{"formula": "wurtzite InAs", "sg": "P63mc", "xc": "r²SCAN+rVV10", "ρ_calc [g/cm^3]": 5.60, "formation energy with respect to competing phases [meV/atom]": 7, "cohesion energy [eV/atom]": 3.21, "measured": "InAs (F-43m): cohesive energy 2.82 eV per atom (enthalpy of atomisation); InAs (zincblende, F-43m): density 5.7 g/cm³ (298 K)"}
{"formula": "tetragonal Sr2In7Ga", "sg": "P-4m2", "xc": "DFT-r2SCAN", "absorption cross section per unit volume of a small sphere in water from 400 to 700 nm [μm²/μm³]": 10, "absorption cross section per unit volume of a small sphere in water from 700 to 1350 nm [μm²/μm³]": 4.7}
{"formula": "Rb3AgCu2F9", "sg": "P-3m1", "xc": "DFT-r2SCAN", "net spin moment [μB/atom]": 0.00}
{"formula": "La0.4O0.6 glass", "case": "Au interstitial defect, mean over sites, Fermi level at the valence band's top, against fcc Au", "xc": "DFT-r2SCAN", "remark": "the same calculation in HSE06 failed its lab check; a learned potential made the glass", "formation energy of the defect with charge +3 [eV]": -1.71, "formation energy of the defect with charge +2 [eV]": -0.80, "formation energy of the defect with charge +1 [eV]": -0.38, "formation energy of the defect with charge 0 [eV]": 2.25, "formation energy of the defect with charge -1 [eV]": 3.25}
{"formula": "GaAlN2", "sg": "Pmc21", "case": "temperature: 300, bands: hse06, carriers: holes, doping: 19", "xc": "AMSET (r²SCAN's bands fitted to HSE06's, with spin-orbit coupling)", "p-type carrier mobility at 300 K computed with AMSET [cm2/V·s]": 46, "second-best-axis μp at 300 K computed with AMSET [cm2/V·s]": 46, "Fröhlich scattering fraction for holes in the impurity-free crystal at 300 K [%]": 63, "polar optical phonon scattering rate of holes in the pure crystal at 300 K [per ps]": 14.2, "hole mobility at p = 10¹⁹ cm⁻³ and 300 K (AMSET) [cm2/V·s]": 18, "σ (p = 10¹⁹ cm⁻³, 300 K, AMSET) [S/cm]": 29, "measured": "Al0.5Ga0.5N (alloy, wurtzite, P63mc): hole mobility 2.7 cm²/(V s) (film, 2.2e+17 carriers per cm³, p-type, Mg-doped, on AlN/sapphire template)"}
{"formula": "monoclinic KTbSiS4", "sg": "P21", "xc": "r²SCAN+rVV10", "average electron effective mass [m0]": 1.30}
{"formula": "triclinic KAg2MnBr8", "sg": "P-1", "xc": "DFT-HSE06", "calculated minimum vertical gap between the valence and conduction bands [eV]": 0.48}
{"formula": "tetragonal Ta5Mo4", "sg": "I4/mmm", "xc": "DFT-r2SCAN", "compression modulus [GPa]": 233}